Computed values

compound; symmetry; theory; bulk modulus [GPa]
Ca2 Pb5 Tl1; Pbam, no. 55; r2SCAN+rVV10; 44